First-principles data

| Formula | Space group | Functional | Result |
|---|---|---|---|
| orthorhombic Si4 Ta1 Ti2 W1 | Pmm2, no. 25 | PBEsol | cell volume V (Z = 1) 118.7 Å³ |
| ZnGa2SiP4 | I-42m | HSE06 | unit-cell volume 315.8 Å³; number of formula units Z 2 |
| monoclinic Al2 Ba1 O6 Te1 | Pc, no. 7 | r2SCAN | unit cell volume (Z = 2) 266.4 Å³ |
| orthorhombic La1 Te6 Y4 | Cmcm, no. 63 | r2SCAN+rVV10 | unit cell volume 1369 Å³; number of formula units Z 4 |